Simulation summary

r2SCAN predicts that VW2Mo3 (space group Cmmm) has a formation energy relative to the convex hull of 8 meV atom⁻¹, an energy of cohesion of 6.32 eV atom⁻¹, an electronic DOS g(EF) of 0.45 per eV per atom, an unrenormalized Sommerfeld coefficient γ0 of 6.30 mJ/(mol K²), a volumetric mass density of 12.77 g/cc and a formation energy with SOC of -0.065 eV atom⁻¹. PBEsol+DMFT gives Rh8Co (space group I4/mmm) (remark: not the ground state) a Sommerfeld coefficient γ of 41.031 mJ/(mol K²). r2SCAN predicts that Y2PdCu3 (space group Pmm2) has a formation energy relative to the convex hull of 47 meV atom⁻¹, an energy of cohesion of 4.41 eV atom⁻¹, an electronic DOS g(EF) of 0.59 per eV per atom, an unrenormalized Sommerfeld coefficient γ0 of 8.34 mJ/(mol K²) and a volumetric mass density of 7.03 g/cc. r2SCAN predicts that Ti5Sb (space group P-62m) has a formation energy relative to the convex hull of 92 meV atom⁻¹, an energy of cohesion of 4.53 eV atom⁻¹, an electronic DOS g(EF) of 1.00 per eV per atom, an unrenormalized Sommerfeld coefficient γ0 of 14.16 mJ/(mol K²), a volumetric mass density of 5.64 g/cc and a formation energy with SOC of -0.202 eV atom⁻¹. r2SCAN predicts that Ta2WRu (space group Fm-3m) has a formation energy relative to the convex hull of 0.0 meV atom⁻¹, an energy of cohesion of 7.87 eV atom⁻¹, an electronic DOS g(EF) of 0.25 per eV per atom, an unrenormalized Sommerfeld coefficient γ0 of 2.32 mJ/(mol K²), a volumetric mass density of 16.56 g/cc and a formation energy with SOC of -0.320 eV atom⁻¹. r2SCAN predicts that LiMgPd4Sn2 (space group R-3m) has a formation energy relative to the convex hull of 0.0 meV atom⁻¹, an energy of cohesion of 3.93 eV atom⁻¹, an electronic DOS g(EF) of 0.35 per eV per atom, an unrenormalized Sommerfeld coefficient γ0 of 6.64 mJ/(mol K²), a volumetric mass density of 8.89 g/cc and a formation energy with SOC of -0.648 eV atom⁻¹. PET-OMat, by thermodynamic integration predicts that CaNi3Al2 (space group P6/mmm) has a melting point predicted by a universal machine-learning interatomic potential of 1201 K, a heat of fusion by a universal potential of 106.8 kJ/mol and a volume change on melting (universal potential) of 4.9 %. r2SCAN gives VRu5Ga4 (space group P4/mmm) a formation energy relative to the convex hull of 33 meV atom⁻¹, an energy of cohesion of 5.15 eV atom⁻¹, an electronic DOS g(EF) of 0.58 per eV per atom, an unrenormalized Sommerfeld coefficient γ0 of 13.8 mJ/(mol K²) and a volumetric mass density of 10.31 g/cc. PBEsol+DMFT gives HfCoGe (space group Pnma) (biaxially strained by +1.2% in the (001) plane) a Sommerfeld coefficient γ of 6.846 mJ/(mol K²). r2SCAN gives Ag2PdF4 (space group I4/mmm) a S_vib(50 K) of 45.5 J/(mol K), a S_vib(100 K) of 103.6 J/(mol K), a S_vib(200 K) of 190.4 J/(mol K), a S_vib(298 K) of 249.9 J/(mol K), a S_vib(600 K) of 364.7 J/(mol K) and a S_vib(1000 K) of 452.2 J/(mol K). PBEsol+DMFT predicts that Zr6OsNi (space group I4/mmm) has a Sommerfeld coefficient γ of 21.648 mJ/(mol K²). r2SCAN predicts that TiNb3Ga2 (space group Cmmm) has a formation energy relative to the convex hull of 113 meV atom⁻¹, an energy of cohesion of 5.25 eV atom⁻¹, an electronic DOS g(EF) of 0.63 per eV per atom, an unrenormalized Sommerfeld coefficient γ0 of 8.94 mJ/(mol K²) and a volumetric mass density of 7.74 g/cc.